GGA-PBEsol predicts that Li2Pt2As in Immm has a volume of the conventional unit cell of 163.4 Å³ and a number of formula units Z of 2.
GGA-PBEsol predicts that AsGa3P2 in Cc has a unit-cell volume (Z = 4) of 501.3 Å³.
r²SCAN gives Na3PuS6Y2 in C2/m a unit-cell volume (Z = 2) of 553.7 Å³ and a volume per atom of 23.07 Å³.
HSE gives Hf2NZn in R-3m a unit cell volume (hexagonal axes) of 187.1 Å³, a number of atoms in the cell of 12 and a volume per atom of 15.59 Å³.
PBE+U predicts that Ag2VOF5 in P31 has a cell volume of 397.4 Å³, a number of atoms in the cell of 27 and a volume per atom of 14.72 Å³.
SevenNet-l3i5 (machine-learned potential) gives Ga2Pb2Te5 in Cm a conventional cell volume of 651.3 Å³, a number of atoms in the cell of 18 and a volume per atom of 36.19 Å³.
PET-OMAD-S (machine-learned potential) predicts that InNaTe2 in I4/mcm has a unit-cell volume of 479.2 Å³ and a number of atoms in the cell of 16.
PBE+U gives CrF3LiO in P2_1 a volume of the unit cell of 142.2 Å³ and a number of atoms in the cell of 12.
r²SCAN predicts that Nb in R-3m has a volume of the unit cell (hexagonal axes) of 54.07 Å³ and a number of atoms in the cell of 3.
r²SCAN predicts that O6PtSb2Sr in R3 (remark: doubtful: it relaxed to a cell whose proportions differ from the given one's by over 8%) has a cell volume V (hexagonal axes) of 513.3 Å³ and a number of formula units Z of 3.
GGA-PBEsol predicts that fluorite-type Cl2Sr has a unit cell volume (12 atoms) of 330.6 Å³.
r²SCAN gives orthorhombic N2SiZn in Pna2_1 a unit cell volume (16 atoms) of 164.0 Å³.
r²SCAN+rVV10 gives AsBaSr in P3m1 a volume of the conventional unit cell of 145.5 Å³ and a number of atoms in the cell of 3.
BEEF-vdW gives SrTeO3 in Ama2 a volume of the unit cell of 352.4 Å³, a number of formula units Z of 4 and a volume per atom of 17.62 Å³.
GGA-PBEsol predicts that Li2V8Au3H7 in I4mm has a unit cell volume of 385.2 Å³ and a number of formula units Z of 2.
PET-OMat-S (machine-learned potential) gives AgB2C2Li in P-3m1 a unit-cell volume (Z = 1) of 53.27 Å³.
r²SCAN gives BiFe6La12 in Im-3 a conventional cell volume (38 atoms) of 1114 Å³.
r²SCAN predicts that Be2LaO8Y3 in P2_1 has a volume of the unit cell of 318.9 Å³, a number of formula units Z of 2 and a volume per atom of 11.39 Å³.
r²SCAN+U+rVV10 predicts that AgFeO(SeO3) in Pbca has a conventional cell volume (56 atoms) of 681.5 Å³.
HSE predicts that CaTe3Y2 in P-3m1 has a unit-cell volume (Z = 1) of 179.8 Å³.
PET-MAD-S 1.6+D3(BJ) (machine-learned potential) gives Al5AsIn2Sb6 in R3m a unit cell volume (hexagonal axes) of 1241 Å³ and a number of atoms in the cell of 42.
r²SCAN+U predicts that CoFe3Li4O8 in Pmma has a unit-cell volume (Z = 2) of 290.2 Å³ and a volume per atom of 9.070 Å³.
GGA-PBE gives BaO6SrTi2 in R3m a conventional cell volume (hexagonal axes, 30 atoms) of 391.2 Å³.
r²SCAN+rVV10 predicts that Ag2Br6Pt in P312 has a conventional cell volume (Z = 1) of 239.7 Å³.